Calculated properties

1. KSr2RuNb2O9 (P2/m): GGA-PBEsol net magnetization 0.00 μ_B/atom
2. bismuth gallium oxide Bi₇Ga₂O₁₁ (Cc): r²SCAN+rVV10 net magnetization 0.00 μ_B/atom